Calculated properties

hexagonal Al6Ga2Mn in P-62m by MACE-MPA-0 (machine-learned potential) → unit cell volume 138.6 Å³, number of formula units Z 1
NiPtGeSi in Pm by GGA-PBE → unit cell volume (Z = 2) 117.5 Å³, volume per atom 14.69 Å³
tetragonal PbHfBa2O6 in P4/mmm by MACE-MPA-0 (machine-learned potential) → unit cell volume 155.8 Å³, number of formula units Z 1
tetragonal In4CuNi in I422 by PET-OMat-S (machine-learned potential) → unit cell volume 231.7 Å³, number of atoms in the cell 12
orthorhombic Al3Mn in Fmmm by GGA-PBEsol → unit cell volume 220.2 Å³, number of formula units Z 4
cubic Ga2IrRe in Fm-3m by r²SCAN → unit cell volume (Z = 4) 224.2 Å³, volume per atom 14.01 Å³
rutile RuO2 by GGA-PBEsol → unit cell volume (6 atoms) 61.46 Å³
trigonal MoZrN2 in P3m1 by GGA-PBEsol → unit cell volume 130.7 Å³, number of atoms in the cell 12